[r²SCAN+rVV10] YLa2Cs3Te6 (C2/m, #12): mean Bader charge (Cs) = 0.76 e, mean Bader charge (La) = 1.77 e, mean Bader charge (Y) = 1.89 e, mean Bader charge (Te) = -1.28 e
[r2SCAN] VO2F (Cc, #9): mean Bader charge (V) = 2.38 e, mean Bader charge (O) = -0.84 e, mean Bader charge (F) = -0.69 e
[r2SCAN] Au5Pt (C2/m, #12): mean Bader charge (Pt) = -0.10 e, mean Bader charge (Au) = 0.02 e
[r²SCAN+rVV10] ZrPdSe2 (P21/c, #14): mean Bader charge (Pd) = -0.35 e, mean Bader charge (Zr) = 1.89 e, mean Bader charge (Se) = -0.77 e
[r2SCAN] Al4AuFe3 (P4/mmm, #123): mean Bader charge (Fe) = -1.56 e, mean Bader charge (Au) = -2.27 e, mean Bader charge (Al) = 1.74 e
[r²SCAN+rVV10] BiThSb (P4/nmm, #129): mean Bader charge (Th) = 1.74 e, mean Bader charge (Bi) = -0.47 e, mean Bader charge (Sb) = -1.27 e
[r2SCAN] Zn4AgLa2Ge3 (P-4m2, #115): mean Bader charge (La) = 1.50 e, mean Bader charge (Ag) = -0.60 e, mean Bader charge (Zn) = 0.03 e, mean Bader charge (Ge) = -0.85 e
[r2SCAN] Ga4Au8La (I4/mmm, #139): mean Bader charge (La) = 1.71 e, mean Bader charge (Au) = -0.48 e, mean Bader charge (Ga) = 0.54 e
[r2SCAN] Y2ScRu2 (Immm): mean Bader charge (Y) = 1.52 e, mean Bader charge (Sc) = 1.24 e, mean Bader charge (Ru) = -2.14 e
[r2SCAN] RhNb2Ti (P4mm, #99): mean Bader charge (Ti) = 1.10 e, mean Bader charge (Nb) = 0.15 e, mean Bader charge (Rh) = -1.40 e
[r²SCAN+rVV10] C8H14N2O9 (P21, #4): mean Bader charge (C) = 1.01 e, mean Bader charge (H) = 0.40 e, mean Bader charge (O) = -1.24 e, mean Bader charge (N) = -1.24 e
[r²SCAN+rVV10] NaLi2I2Br (Cmc21): mean Bader charge (Na) = 0.87 e, mean Bader charge (Li) = 0.89 e, mean Bader charge (I) = -0.88 e, mean Bader charge (Br) = -0.90 e
[r2SCAN] Ca4EuO(BO3)3 (Cm): mean Bader charge (Ca) = 1.62 e, mean Bader charge (Eu) = 2.11 e, mean Bader charge (B) = 2.40 e, mean Bader charge (O) = -1.58 e
[r2SCAN] Cu2V2O7 (Fdd2): mean Bader charge (Cu) = 1.30 e, mean Bader charge (V) = 2.28 e, mean Bader charge (O) = -1.02 e
[r²SCAN+rVV10] InAs (P42/mnm, #136): mean Bader charge (In) = 0.85 e, mean Bader charge (As) = -0.85 e
[r2SCAN] Ca5ScZn6 (Cmmm): mean Bader charge (Ca) = 1.29 e, mean Bader charge (Sc) = 1.41 e, mean Bader charge (Zn) = -1.31 e